[SevenNet-l3i5 (machine-learned potential)] bismuth sulfide (Bi2S3) (space group R-3c, rhombohedral): cell volume V (hexagonal axes, 30 atoms) = 841.5 Å³
[DFT (r2SCAN)] Be2PbS3 (space group P-3m1, trigonal): unit cell volume = 98.59 Å³, number of atoms in the cell = 6
[DFT (r2SCAN)] WCuSi2 (space group P21): cell volume V = 107.8 Å³, number of formula units Z = 2
[revPBE0+SOC] BeCuGaSe3 (space group Cm): unit cell volume = 248.2 Å³, number of formula units Z = 2
[AM05] FeMn3 (space group Pm-3m, cubic) (remark: doubtful): unit-cell volume (Z = 1) = 40.63 Å³
[DFT (PBE)] Er3Co2Si2 (space group Pbcm): unit cell volume (Z = 4) = 516.0 Å³
[hybrid DFT (HSE06)] Ti3Ni4 (space group I4/mmm, tetragonal): volume of the conventional unit cell = 181.4 Å³, number of formula units Z = 2, volume per atom = 12.96 Å³
[MACE-MPA-0 (machine-learned potential)] TiVP (space group P-62m): volume of the conventional unit cell = 121.5 Å³, number of atoms in the cell = 9, volume per atom = 13.50 Å³